We ran PET-OMat-S (machine-learned potential) on Cr$_2$GaC (C2/m) and found that its volume of the unit cell is 90.66 Å³ and its number of formula units Z is 2.

When Sr$_8$Cu$_4$(AsO$_4$)$_7$(CO$_3$)F (Pm) is calculated with r2SCAN+U, the volume of the unit cell is 783.6 Å³ and the number of atoms in the cell is 52.